DFT results

1. Ni₄IrPd (P4/mmm, tetragonal): r2SCAN permittivity at 633 nm (ε1) -20, permittivity at 633 nm (ε2) 21
2. HfPt₄Cu₃ (I4/mmm, tetragonal): r2SCAN permittivity at 633 nm (ε1) 4.7, permittivity at 633 nm (ε2) 22
3. In3Ga7 (C2/m): r2SCAN permittivity at 633 nm (ε1) -46, permittivity at 633 nm (ε2) 21
4. Cu₈AuSe₆ (R3̄, rhombohedral): r2SCAN permittivity at 633 nm (ε1) 7.5, permittivity at 633 nm (ε2) 8.3
5. As₈Se₉ (R3̄m, rhombohedral): r2SCAN+rVV10 permittivity at 633 nm (ε1) 25, permittivity at 633 nm (ε2) 37
6. Y₆Rh₂Al (Immm, orthorhombic): r2SCAN permittivity at 633 nm (ε1) -0.72, permittivity at 633 nm (ε2) 19
7. Sc₂Ru₃Ga₂ (C2/m, monoclinic): r2SCAN permittivity at 633 nm (ε1) 1.1, permittivity at 633 nm (ε2) 26
8. HfNbZn₂ (P4/mmm, tetragonal): r2SCAN permittivity at 633 nm (ε1) 1.5, permittivity at 633 nm (ε2) 14